Simulation summary

r²SCAN predicts that Ta2Ru5AlB2 [P4/mbm, No. 127] has an interband ε2 (3 eV) of 23 and an interband ε2 (5 eV) of 14. r²SCAN predicts that Sc2CoIr [P4/mmm] has an interband ε2 (0.5 eV) of 30, an interband ε2 (0.75 eV) of 44, an interband ε2 (1 eV) of 50, an interband ε2 (1.25 eV) of 29, an interband ε2 (1.5 eV) of 16 and an interband ε2 (2 eV) of 15. r²SCAN predicts that Mg4PdAgAu2 [R-3m] has an interband ε2 (3 eV) of 4.9 and an interband ε2 (5 eV) of 3.0. r²SCAN predicts that Y3Mg3Ir2Ga [P-62m] has an interband ε2 (3 eV) of 14 and an interband ε2 (5 eV) of 5.2. r²SCAN predicts that Sr3In2Ge2 [Immm, No. 71] has an interband ε2 (3 eV) of 13 and an interband ε2 (5 eV) of 5.7. r²SCAN gives Pd2Pt4Au [C2/m, No. 12] an interband ε2 (0.5 eV) of 202, an interband ε2 (0.75 eV) of 93, an interband ε2 (1 eV) of 56, an interband ε2 (1.25 eV) of 41, an interband ε2 (1.5 eV) of 31 and an interband ε2 (2 eV) of 19. r²SCAN predicts that LaMg3Cu [P21/m, No. 11] has an interband ε2 (0.5 eV) of 109, an interband ε2 (0.75 eV) of 69, an interband ε2 (1 eV) of 52, an interband ε2 (1.25 eV) of 35, an interband ε2 (1.5 eV) of 28 and an interband ε2 (2 eV) of 17. r²SCAN gives LaFe4P12 [Im-3] an interband ε2 (0.5 eV) of 12, an interband ε2 (0.75 eV) of 3.9, an interband ε2 (1 eV) of 3.1, an interband ε2 (1.25 eV) of 2.0, an interband ε2 (1.5 eV) of 2.1 and an interband ε2 (2 eV) of 9.7. r²SCAN gives HfNb2Zn [P4/mmm, No. 123] an interband ε2 (3 eV) of 20 and an interband ε2 (5 eV) of 8.9. r²SCAN predicts that CuZn4Al [Fmmm] has an interband ε2 (3 eV) of 12 and an interband ε2 (5 eV) of 3.7. r²SCAN predicts that Cr2NiRh5 [I4/mmm] has an interband ε2 (0.5 eV) of 108, an interband ε2 (0.75 eV) of 59, an interband ε2 (1 eV) of 41, an interband ε2 (1.25 eV) of 40, an interband ε2 (1.5 eV) of 40 and an interband ε2 (2 eV) of 35. r²SCAN predicts that Pd4Sb [Cmmm, No. 65] has an interband ε2 (3 eV) of 10 and an interband ε2 (5 eV) of 5.1. r²SCAN gives RhPt3Al4 [R3, No. 146] an interband ε2 (0.5 eV) of 28, an interband ε2 (0.75 eV) of 15, an interband ε2 (1 eV) of 22, an interband ε2 (1.25 eV) of 27, an interband ε2 (1.5 eV) of 17 and an interband ε2 (2 eV) of 18. r²SCAN predicts that YMg4 [I4/m] has an interband ε2 (3 eV) of 12 and an interband ε2 (5 eV) of 2.6. r²SCAN predicts that LaMg2Ag2 [I4/mmm, No. 139] has an interband ε2 (3 eV) of 6.0 and an interband ε2 (5 eV) of 3.6. r²SCAN+rVV10 predicts that RuI2Br [Amm2, No. 38] has an interband ε2 (0.5 eV) of 3.1, an interband ε2 (0.75 eV) of 2.8, an interband ε2 (1 eV) of 1.1, an interband ε2 (1.25 eV) of 1.6, an interband ε2 (1.5 eV) of 3.5 and an interband ε2 (2 eV) of 5.2. r²SCAN+rVV10 gives La8AsTe4S3 [R-3m] an interband ε2 (0.5 eV) of 87, an interband ε2 (0.75 eV) of 27, an interband ε2 (1 eV) of 27, an interband ε2 (1.25 eV) of 11, an interband ε2 (1.5 eV) of 5.2 and an interband ε2 (2 eV) of 2.4. r²SCAN predicts that CaIrGaSn [Cmc21, No. 36] has an interband ε2 (3 eV) of 10 and an interband ε2 (5 eV) of 6.9. r²SCAN predicts that Ru2HfAl [P4/mmm, No. 123] has an interband ε2 (0.5 eV) of 35, an interband ε2 (0.75 eV) of 16, an interband ε2 (1 eV) of 5.7, an interband ε2 (1.25 eV) of 9.4, an interband ε2 (1.5 eV) of 11 and an interband ε2 (2 eV) of 10. r²SCAN predicts that ordered SrGa0.5Al1.5 [Pmm2, No. 25] has an interband ε2 (0.5 eV) of 22, an interband ε2 (0.75 eV) of 19, an interband ε2 (1 eV) of 9.9, an interband ε2 (1.25 eV) of 18, an interband ε2 (1.5 eV) of 21 and an interband ε2 (2 eV) of 8.8. r²SCAN predicts that ordered Hf0.5Zr0.5Au3 [C2/m, No. 12] has an interband ε2 (3 eV) of 11 and an interband ε2 (5 eV) of 11. r²SCAN predicts that IrCuZn2 [Pmmn] has an interband ε2 (0.5 eV) of 77, an interband ε2 (0.75 eV) of 45, an interband ε2 (1 eV) of 39, an interband ε2 (1.25 eV) of 34, an interband ε2 (1.5 eV) of 25 and an interband ε2 (2 eV) of 16. r²SCAN gives LaMgAg2 [R-3m, No. 166] an interband ε2 (3 eV) of 7.8 and an interband ε2 (5 eV) of 6.7. r²SCAN predicts that PaCoP [P-3m1, No. 164] has an interband ε2 (3 eV) of 14 and an interband ε2 (5 eV) of 9.3. r²SCAN gives Mg2Ga9Sn [P4/mmm, No. 123] an interband ε2 (0.5 eV) of 234, an interband ε2 (0.75 eV) of 166, an interband ε2 (1 eV) of 115, an interband ε2 (1.25 eV) of 72, an interband ε2 (1.5 eV) of 42 and an interband ε2 (2 eV) of 20. r²SCAN predicts that CaAuGe [Imm2, No. 44] has an interband ε2 (0.5 eV) of 8.8, an interband ε2 (0.75 eV) of 13, an interband ε2 (1 eV) of 22, an interband ε2 (1.25 eV) of 17, an interband ε2 (1.5 eV) of 10 and an interband ε2 (2 eV) of 16. r²SCAN predicts that Zr2Rh2In [P4/mbm] has an interband ε2 (3 eV) of 18 and an interband ε2 (5 eV) of 12. r²SCAN gives Sc2Rh3In2 [R-3m, No. 166] an interband ε2 (3 eV) of 9.4 and an interband ε2 (5 eV) of 9.9. r²SCAN predicts that Sr4InP [P4/mmm, No. 123] has an interband ε2 (3 eV) of 11 and an interband ε2 (5 eV) of 4.2. r²SCAN predicts that Sc2MgPt4Al [P4/mmm, No. 123] has an interband ε2 (0.5 eV) of 60, an interband ε2 (0.75 eV) of 45, an interband ε2 (1 eV) of 29, an interband ε2 (1.25 eV) of 24, an interband ε2 (1.5 eV) of 16 and an interband ε2 (2 eV) of 10. r²SCAN predicts that La2InF2 [I4/mmm] has an interband ε2 (3 eV) of 9.1 and an interband ε2 (5 eV) of 5.8. r²SCAN gives ZrIr5 [Cmmm, No. 65] an interband ε2 (0.5 eV) of 102, an interband ε2 (0.75 eV) of 75, an interband ε2 (1 eV) of 58, an interband ε2 (1.25 eV) of 48, an interband ε2 (1.5 eV) of 40 and an interband ε2 (2 eV) of 35.